First-principles data

Crystal & Space group & Theory & Result \\
\hline
AgPSe3 & C2/m, #12 & r²SCAN+rVV10 & shortest P–Se distance 2.16 Å; shortest Ag–Se distance 2.75 Å \\
Cr2PaSbO8 & I-4m2 & r²SCAN+U & shortest Cr–O distance 1.76 Å; shortest Pa–O distance 2.25 Å; shortest Sb–O distance 2.29 Å \\
Cu2TcCl6 & R-3 & r²SCAN+rVV10 & shortest Cu–Cl distance 2.21 Å; shortest Tc–Cl distance 2.37 Å \\
Bi3SnY8Te4 & R-3m, #166 & r²SCAN+rVV10 & shortest Y–Sn distance 3.03 Å; shortest Y–Bi distance 3.09 Å; shortest Y–Te distance 3.12 Å \\
Ra2SiSe2S2 & P21/m, #11 & r²SCAN+rVV10 & shortest Si–S distance 2.12 Å; shortest Si–Se distance 2.28 Å; shortest Ra–S distance 3.28 Å \\
UBi3Rb3S8 & R-3m, #166 & r²SCAN+rVV10 & shortest U–S distance 2.73 Å; shortest Bi–S distance 2.83 Å; shortest Rb–S distance 3.30 Å \\
Zr2NpBa3O9 & P-3m1, #164 & r²SCAN+U & shortest Zr–O distance 2.09 Å; shortest Np–O distance 2.22 Å; shortest Ba–O distance 2.99 Å \\
Ir6Rh5V & Immm, #71 & r²SCAN & shortest Rh–Ir distance 2.63 Å; shortest V–Rh distance 2.66 Å; shortest Rh–Rh distance 2.67 Å; shortest V–Ir distance 2.67 Å \\
RbCs2AsO4 & Imm2, #44 & r²SCAN & shortest As–O distance 1.70 Å; shortest Rb–O distance 2.63 Å; shortest Cs–O distance 2.91 Å \\
Al3Ga2La3 & Cmcm, #63 & r²SCAN & shortest Ga–Al distance 2.53 Å; shortest La–Al distance 3.19 Å; shortest La–Ga distance 3.25 Å \\
PtSr3 & P6322, #182 & r²SCAN & shortest Sr–Pt distance 3.01 Å \\
Zn3V2Zr4C3 & C2/c, #15 & r²SCAN & shortest V–C distance 2.03 Å; shortest Zr–C distance 2.29 Å; shortest Zn–Zn distance 2.48 Å \\
Bi2TbO4Cl & P4/mmm, #123 & r²SCAN & shortest Bi–O distance 2.23 Å; shortest Tb–O distance 2.38 Å; shortest Bi–Cl distance 3.39 Å \\
HgCuBa2TlO5 & I4mm, #107 & r²SCAN & shortest Hg–O distance 1.97 Å; shortest Cu–O distance 1.98 Å; shortest Tl–O distance 2.25 Å; shortest Ba–O distance 2.70 Å \\
Ti2BaO5 & Pnma, #62 & r²SCAN & shortest Ti–O distance 1.74 Å; shortest Ba–O distance 2.73 Å \\
NpLi2NaO4 & I-4m2, #119 & r²SCAN+U & shortest Np–O distance 1.97 Å; shortest Li–O distance 2.11 Å; shortest Na–O distance 2.28 Å \\
PtIr2Ti3 & Cmmm, #65 & r²SCAN & shortest Ti–Ir distance 2.71 Å; shortest Ti–Pt distance 2.73 Å \\
Co6BaS8 & R-3, #148 & r²SCAN & shortest Co–S distance 2.17 Å; shortest Ba–S distance 2.99 Å \\
Ba4MnSb3O12 & Im-3m & r²SCAN+U & shortest Sb–O distance 1.98 Å; shortest Mn–O distance 2.17 Å; shortest Ba–O distance 2.94 Å \\
Sn3NiV12 & Pmmm, #47 & r²SCAN & shortest V–V distance 2.29 Å; shortest V–Ni distance 2.61 Å; shortest V–Sn distance 2.74 Å \\
Ca2Cu15Zn2 & R-3m & r²SCAN & shortest Cu–Cu distance 2.44 Å; shortest Zn–Zn distance 2.49 Å; shortest Ca–Cu distance 3.02 Å \\
PdPtCuAu & P4mm & r²SCAN & shortest Pt–Cu distance 2.62 Å; shortest Cu–Au distance 2.69 Å; shortest Pd–Pd distance 2.79 Å \\
InLa5Si2 & I4/mcm, #140 & r²SCAN & shortest Si–Si distance 2.59 Å; shortest La–Si distance 3.18 Å; shortest La–In distance 3.41 Å \\
Sr3LiSbO6 & R-3c, #167 & r²SCAN & shortest Sb–O distance 2.00 Å; shortest Li–O distance 2.29 Å; shortest Sr–O distance 2.46 Å \\
Y4GeTe3 & Cmmm, #65 & r²SCAN+rVV10 & shortest Y–Ge distance 2.85 Å; shortest Y–Te distance 3.05 Å \\
GdCrOSe2 & C2/m & r²SCAN & shortest Cr–O distance 2.00 Å; shortest Gd–O distance 2.30 Å; shortest Cr–Se distance 2.52 Å \\
Mn2CuTl3Cl9 & C2/m, #12 & r²SCAN+U & shortest Cu–Cl distance 2.33 Å; shortest Mn–Cl distance 2.42 Å; shortest Tl–Cl distance 3.22 Å \\
Pt5Pd5Cr2 & C2/m, #12 & r²SCAN & shortest Cr–Pt distance 2.71 Å; shortest Cr–Pd distance 2.72 Å; shortest Pd–Pt distance 2.72 Å; shortest Pt–Pt distance 2.72 Å \\
ZnMg6Ba2 & C2/m, #12 & r²SCAN & shortest Mg–Zn distance 2.76 Å; shortest Mg–Mg distance 3.00 Å; shortest Ba–Zn distance 3.56 Å \\
Cr5Mo11 & Pm, #6 & r²SCAN & shortest Cr–Cr distance 2.65 Å; shortest Mo–Cr distance 2.66 Å \\
Zn2La3Si4 & C2/m, #12 & r²SCAN & shortest Si–Si distance 2.38 Å; shortest Zn–Si distance 2.39 Å; shortest La–Si distance 3.21 Å \\
Ru2CoLa8 & C2/m, #12 & r²SCAN & shortest La–Co distance 2.59 Å; shortest La–Ru distance 2.60 Å \\